tetragonal Nb8 Si1 [I4/mmm, tetragonal]
functional: DFT-r2SCAN
unit cell volume (Z = 2): 314.8 Å³
volume per atom: 17.49 Å³

hexagonal Ca1 Hf1 O6 Sc2 [P-6m2, hexagonal]
functional: DFT-r2SCAN
unit cell volume (10 atoms): 132.7 Å³

trigonal S3 Se1 Te2 Zn6 [P3m1, trigonal]
functional: DFT-PBE
unit cell volume: 285.2 Å³
number of formula units Z: 1

TmVSi2 [I41/amd]
functional: DFT-PBE
unit cell volume (Z = 8): 546.9 Å³

BeCdZn2S4 [R3m]
functional: DFT-r2SCAN
cell volume V (hexagonal axes, 24 atoms): 470.4 Å³

TiNb4Ge3 [I4/mcm]
functional: DFT-r2SCAN
cell volume V (Z = 4): 524.9 Å³

tetragonal ordered Mg0.25Cd0.5Zn0.25Se [P-42m, tetragonal]
functional: DFT (LDA)
cell volume: 200.6 Å³
number of atoms in the cell: 8

SrNi2As2 [I4/mmm]
functional: DFT-PBE
conventional cell volume (Z = 2): 183.7 Å³
volume per atom: 18.37 Å³

tetragonal Bi1 I2 Lu1 O2 [P4mm, tetragonal]
functional: HSE06+D3(BJ)
conventional cell volume (Z = 1): 134.7 Å³

monoclinic Ag2 Ba1 S2 Se1 Sr1 [Cm, monoclinic]
functional: DFT-r2SCAN
volume of the conventional unit cell (14 atoms): 377.6 Å³

tetragonal Hf1 Ni1 Ru2 Zr2 [I4mm, tetragonal]
functional: HSEsol
cell volume: 394.6 Å³
number of formula units Z: 4

Cu2Ga2Te3Se [C2]
functional: DFT-r2SCAN
unit-cell volume (16 atoms): 414.1 Å³

Cu2GeSe3 [Cmc21]
functional: DFT-HSE06
conventional cell volume (24 atoms): 525.4 Å³

rhombohedral Cr1 Mn2 O6 Sb1 [R3, rhombohedral]
functional: r²SCAN+U
cell volume (hexagonal axes): 340.5 Å³
number of atoms in the cell: 30

orthorhombic Cd3 S1 Te3 Zn1 [Pmm2, orthorhombic]
functional: DFT-PBEsol
unit-cell volume: 238.6 Å³
number of formula units Z: 1

monoclinic Au2 Sc3 Sn2 Zn2 [Cm, monoclinic]
functional: DFT-PBEsol
conventional cell volume: 344.2 Å³
number of formula units Z: 2
volume per atom: 19.12 Å³

LiHoCdP2 [P3m1]
functional: DFT-r2SCAN
unit cell volume: 1606 Å³
number of atoms in the cell: 80
volume per atom: 20.08 Å³

HgMnO3 [R-3c]
functional: r²SCAN+U
cell volume V (hexagonal axes, 30 atoms): 322.2 Å³

Mg3B4O [P-3m1]
functional: DFT-r2SCAN
volume of the unit cell (Z = 3): 227.5 Å³

tetragonal H2O (water) [I4_1/amd, tetragonal]
functional: r²SCAN+D3(BJ)
cell volume V: 141.8 Å³
number of atoms in the cell: 24

monoclinic Mg4 Pb1 Se2 Te3 [C2/m, monoclinic]
functional: SOGGA
volume of the unit cell: 494.7 Å³
number of formula units Z: 2

trigonal ordered Ga0.25Al0.75As0.25P0.75 [P3m1, trigonal]
functional: SCAN+rVV10
unit cell volume (8 atoms): 166.8 Å³
volume per atom: 20.85 Å³

monoclinic Br4 Cu1 Ga1 [P2/m, monoclinic]
functional: PET-OMAD-S+D3(BJ) (machine-learned potential)
cell volume: 135.4 Å³
number of atoms in the cell: 6

cubic Au1 Cd1 Ga1 Y1 [F-43m, cubic]
functional: PET-OMat-S (machine-learned potential)
cell volume: 334.9 Å³
number of formula units Z: 4
volume per atom: 20.93 Å³